Compound	Symmetry	Theory	Result
white tin (Sn)	-	PBE+D3(BJ)	unit-cell volume 108.0 Å³; number of atoms in the cell 4
Rb₂Sn₂Cl₅Br	#65	PET-OMat-S (machine-learned potential)	cell volume 726.3 Å³; number of formula units Z 2
sodium silver antimonide (Na₃Ag₃Sb₂)	#166	DFT (r2SCAN)	cell volume V (hexagonal axes) 621.2 Å³; number of formula units Z 3
Sr2KTl3O4	Cm	rVV10	unit cell volume (20 atoms) 427.0 Å³
cesium potassium telluride (CsKTe)	#216	hybrid DFT (HSE06)	cell volume V (Z = 4) 642.8 Å³
magnesium lead selenide (Mg₃PbSe)	#115	r²SCAN+rVV10	unit-cell volume 133.4 Å³; number of atoms in the cell 5; volume per atom 26.68 Å³
pentlandite Co₉S₈	-	MACE-MPA-0 (machine-learned potential)	volume of the conventional unit cell (Z = 4) 942.8 Å³
LuScTi4Co6	I4/mmm	DFT (r2SCAN)	unit cell volume 344.7 Å³; number of formula units Z 2
Mn-Ir-Cu compound Mn₂IrCu	#47	PET-OMat-S (machine-learned potential)	cell volume 51.37 Å³; number of formula units Z 1
Ru-Ga-Al compound Ru₅GaAl₇	#107	DFT (r2SCAN)	unit cell volume (Z = 2) 353.3 Å³
beryllium zinc telluride (BeZn₂Te₃)	#156	MACE-MPA-0 (machine-learned potential)	unit cell volume (6 atoms) 164.5 Å³
HfGe₃O₈	#47	DFT (PBE)	volume of the conventional unit cell (Z = 1) 127.0 Å³
A15 Mo₃Si	#223	PET-OMat-S (machine-learned potential)	volume of the unit cell 117.9 Å³; number of atoms in the cell 8
V₃GeN	#63	DFT (r2SCAN)	cell volume (20 atoms) 234.6 Å³; volume per atom 11.73 Å³
Zn₂Sn₂BiAsSb₂	#1	DFT (PBEsol)	volume of the unit cell 239.7 Å³; number of atoms in the cell 8
CdAl2O4	Imma	r²SCAN+SOC	unit cell volume (28 atoms) 295.4 Å³; volume per atom 10.55 Å³
Ag₃TcI₂F₆	#2	DFT (r2SCAN)	cell volume (Z = 2) 467.8 Å³; volume per atom 19.49 Å³
B2 MgAg	Pm-3m	MACE-MPA-0 (machine-learned potential)	unit cell volume 36.99 Å³; number of atoms in the cell 2
Ga₄P₂AsSb	#8	GFN1-xTB (tight binding)	unit-cell volume 388.5 Å³; number of formula units Z 2; volume per atom 24.28 Å³
Zr-Ru compound Zr₃Ru	#71	hybrid DFT (HSE06)	cell volume V 160.5 Å³; number of atoms in the cell 8; volume per atom 20.06 Å³
Sr-Ni-Ga compound Sr₆NiGa	#38	DFT (r2SCAN)	conventional cell volume (Z = 2) 687.7 Å³; volume per atom 42.98 Å³
Li-Mg-Pd compound Li₃MgPd₂	#25	r²SCAN+rVV10	unit cell volume (6 atoms) 88.44 Å³
zinc gallium aluminum selenide (Zn₃GaAlSe₆)	#160	MACE-MPA-0 (machine-learned potential)	unit-cell volume (hexagonal axes, Z = 3) 791.2 Å³; volume per atom 23.98 Å³
Pt-Cu compound PtCu₁₅	#187	EAM (force field)	conventional cell volume (16 atoms) 190.4 Å³
yttrium silicide (Y₂Si)	#62	DFT (r2SCAN)	cell volume (12 atoms) 306.5 Å³
lanthanum lutetium phosphide (LaLuP₂)	#166	DFT (r2SCAN)	unit cell volume (hexagonal axes, 12 atoms) 292.5 Å³; volume per atom 24.38 Å³
Li-Be-Sn compound Li₂BeSn	#216	DFT (PBEsol)	unit cell volume (16 atoms) 231.6 Å³; volume per atom 14.47 Å³
lead beryllium sulfide (Pb₂BeS₃)	#71	DFT (PBEsol)	cell volume V 250.0 Å³; number of formula units Z 2; volume per atom 20.83 Å³
Mg-Zn-Ni-In compound Mg₃ZnNi₂In₃	#189	optB88-vdW	unit cell volume 161.2 Å³; number of atoms in the cell 9
RbLaOSe	#25	DFT (PBEsol)	conventional cell volume 124.7 Å³; number of atoms in the cell 4; volume per atom 31.17 Å³
kesterite Cu₂ZnGeS₄	#82	optB86b-vdW	volume of the conventional unit cell (16 atoms) 299.5 Å³
half-Heusler LiInSn	#216	DFT (r2SCAN)	unit cell volume (12 atoms) 302.5 Å³